| formula | symmetry | theory | equilibrium volume at 300 K [Å3/atom] | density ρ at T = 300 K [g/cm^3] | static bulk modulus [GPa] | bulk modulus B at 0 K [GPa] | bulk modulus B at 300 K [GPa] | isobaric heat capacity at 300 K [J/(mol K)] |
|---|---|---|---|---|---|---|---|---|
| tetragonal ordered AlSb0.5As0.5 | I-42d, no. 122 | r²SCAN+rVV10 | 25.92 | 4.02 | 66 | 65 | 65 | 44.8 |